{"compound": "(NO)(IF5)(NO3)", "space_group": "P-1, #2", "method": "r²SCAN+rVV10 shifted to the HSE06 gap", "refractive index at 589 nm (at 49° from a)": 1.68, "refractive index at 589 nm (at 25° from c)": 1.78, "refractive index at 589 nm (at 43° from a)": 1.99}
{"compound": "SrZr(PO4)2", "space_group": "P-1, #2", "method": "r²SCAN shifted to the HSE06 gap", "refractive index at 589 nm (at 32° from c)": 1.72, "refractive index at 589 nm (at 54° from a)": 1.74, "refractive index at 589 nm (at 36° from b)": 1.75}
{"compound": "CsTlPbF6", "space_group": "P312", "method": "r²SCAN shifted to the HSE06 gap", "refractive index at 589 nm (across c)": 1.59, "refractive index at 589 nm (along c)": 1.53}
{"compound": "NiTcF6", "space_group": "R-3", "method": "r²SCAN+U shifted to the HSE06 gap", "refractive index at 589 nm (across c)": 1.66, "refractive index at 589 nm (along c)": 1.67}
{"compound": "SrZrSiO5", "space_group": "C2/c, #15", "method": "r²SCAN shifted to the HSE06 gap", "refractive index at 589 nm (nearly perpendicular to the bc plane)": 1.78, "refractive index at 589 nm (along b)": 1.82, "refractive index at 589 nm (at 6° from c)": 1.87}
{"compound": "CaMgSe2", "space_group": "R3m, #160", "method": "r²SCAN shifted to the HSE06 gap", "refractive index at 589 nm (across c)": 2.48, "refractive index at 589 nm (along c)": 2.56}
{"compound": "CaAuF6", "space_group": "P-1, #2", "method": "r²SCAN shifted to the HSE06 gap", "refractive index at 589 nm (at 27° from a)": 1.72, "refractive index at 589 nm (at 35° from b)": 1.74, "refractive index at 589 nm (at 55° from b)": 3.02}
{"compound": "KPm2AgS4", "space_group": "Cmcm, #63", "method": "r²SCAN+rVV10 shifted to the HSE06 gap", "refractive index at 589 nm (along a)": 2.56, "refractive index at 589 nm (along b)": 2.49, "refractive index at 589 nm (along c)": 2.58}